We ran r2SCAN+rVV10 on Cs2CeO3 [Cmc2_1] and found that its net magnetic moment is 0.00 μB per atom.
When SrAu2SnS4 [I222] is calculated with r2SCAN+rVV10, the formation energy is -0.80 eV per atom.
When Au2ZnGeS2Se2 [Fmm2] is calculated with LDA, the density of states within about 0.2 eV of the Fermi level is 0.084 states/eV per atom.
We ran r²SCAN on Nb2Si [Pnma] and found that its elastic constant (C44) is 123 GPa, its elastic constant (C55) is 96.3 GPa and its elastic constant (C66) is 149 GPa.
When AuAs [Imma] is calculated with optB88-vdW, the theoretical band gap is 0.00 eV.
When Sn8S4SeTe3 [C2/m] (uniaxial strain ∥ [001]: -1%) is calculated with r²SCAN, the theoretical band gap is 0.00 eV.
We ran r²SCAN on HfNiPdZn [F-43m] and found that its colour CIELAB (L*) is 70, its colour CIELAB (a*) is -1, its colour CIELAB (b*) is 1 and its colour CIELAB (C*) is 2.
We ran r²SCAN on ScIr2Sn2 [Pmmn] and found that its states at Fermi level with spin-orbit coupling is 0.28 per eV per atom.
When the neutral He_i defect in Pd9CuBi2 [P4/mmm] (24-atom supercell) is calculated with PBEsol, the density of states within about 0.4 eV of the Fermi level is 0.577 states/eV per atom.
We ran r²SCAN on Dy3CuSiS7 [P6_3] (for T = 600 K) and found that its lattice thermal conductivity within one 100 nm grain (a) is 0.85 W/(m K), its lattice thermal conductivity within one 100 nm grain (b) is 0.85 W/(m K) and its lattice thermal conductivity within one 100 nm grain (c) is 1.1 W/(m K).
We ran r2SCAN+rVV10 on 77.9TiO2-16.3Ta2O5-5.8PbO glass (mol%) (remark: a learned potential made the glass) and found that its Cahill-Pohl minimum thermal conductivity at 300 K is 0.96 W/(m K), its Cahill-Pohl minimum thermal conductivity at high temperature is 1.1 W/(m K), its longitudinal speed of sound is 4.92 km/s and its transverse speed of sound is 2.66 km/s.
When Fm-3m Al(100) on Pnma SrZrO3(010) is calculated with r2SCAN+rVV10 with HSE06 band edges (remark: this method failed a lab check: a barrier's change between two metals on one substrate), the electron barrier is 1.13 eV and the hole barrier is 4.17 eV.
We ran r²SCAN on TiNb2B4 [Immm] and found that its reflectance (450 nm) is 48 %, its reflectance (550 nm) is 50 %, its reflectance (633 nm) is 54 % and its reflectance (650 nm) is 54 %.
When MoRh2Cu [Pmmn] is calculated with r²SCAN, the states at the Fermi level per eV per atom of its element (Mo 4d) is 0.61, the states at the Fermi level per eV per atom of its element (Rh 4d) is 0.41 and the states at the Fermi level per eV per atom of its element (Cu 3d) is 0.14.
We ran HSE06 on WGe5C6 [C222] (P = 12 GPa) and found that its theoretical band gap is 0.00 eV.
We ran r2SCAN+rVV10 on Li2C6H4O8S2·2H2O [P-1] and found that its layer thickness between outermost nuclei is 6.29 Å, its layer spacing in the crystal is 6.90 Å and its shortest contact between layers is 1.73 Å.
When Ba2MgP2 [Ibam] (for T = 300 K) is calculated with r2SCAN+rVV10, the lattice thermal conductivity is 2.2 W/(m K), the isotopically pure lattice thermal conductivity is 2.2 W/(m K), the lattice thermal conductivity in 100 nm grains is 1.5 W/(m K), the lattice thermal diffusivity is 1.6 mm²/s, the isochoric heat capacity is 1.31 MJ/(m³ K) and the heat capacity weighted anharmonic linewidth percent of frequency is 2.5.
We ran HSE06 on the Sr_Hf–N_O center in monoclinic HfO2 (remark: the host may rearrange around N_O–Sr_Hf(+4); N_O–Sr_Hf(+4) may not be converged) and found that its transition level above valence band (+4/+3) is 0.36 eV and its transition level below conduction band (+4/+3) is 5.32 eV.
We ran r²SCAN on Na5BiO5 [C2/m] and found that its mean Bader basin volume (Na) is 8.8 Å³, its mean Bader basin volume (Bi) is 13.4 Å³ and its mean Bader basin volume (O) is 18.1 Å³.
We ran PBEsol on Sr2YAlAg2Se6 [Cm] and found that its bulk modulus is 57 GPa.
When TlHoF6 [R-3] is calculated with r²SCAN, the electron mass (in the ab plane) is 0.85 m_e and the electron mass (along c) is 0.81 m_e.
We ran r²SCAN on half-Heusler TiPtSn [F-43m] and found that its shear modulus is 63 GPa and its Young's modulus is 166 GPa.
We ran r²SCAN on Sc3ZnO [C2/m] and found that its width of hyperbolic range is 0.00 eV and its mean interband ε2 from 800 to 2500 nm is 35.
When InBrI2 [P-1] is calculated with r2SCAN+D3(BJ), the lowest optical phonon at the zone centre (negative if imaginary) is 25.24 cm⁻¹.
When CaZn2Al2 [I4/mmm] is calculated with r²SCAN, the bulk modulus is 69 GPa.
When Nb4InB2P [P-6m2] is calculated with r²SCAN, the elastic constant (C11) is 291 GPa, the elastic constant (C12) is 117 GPa, the elastic constant (C13) is 109 GPa, the elastic constant (C33) is 307 GPa and the elastic constant (C44) is 138 GPa.
We ran r²SCAN on a crystalline Pt gate electrode on a-ZrO2, with 4.5 interfacial O atoms per nm² (remark: a learned potential made the glass) and found that its work function of the parted electrode is 6.645 eV and its unrelaxed work of separation is 2.254 J/m².
When Cu3SeAt [Cm] is calculated with r2SCAN+rVV10, the nearest neighbours (Cu–Se) is 2.38 Å, the nearest neighbours (Cu–Cu) is 2.43 Å and the nearest neighbours (Cu–At) is 2.65 Å.
We ran r²SCAN on CsAgSiO3 [C2/m] and found that its distance to the next valence band is 0.71 eV.
We ran r2SCAN+SOC on Co2Ni6Ir [C2/m] and found that its orbital moments (spins along b, Co) is 0.078 μB.
When the Bi_Ge defect in Ta4AlGe [I422] (site fraction 1/4) is calculated with PBEsol, the substitution energy is 3.51 eV.
We ran HSE06 on 3R-AgScO2 and found that its formation energy is -2.40 eV per atom.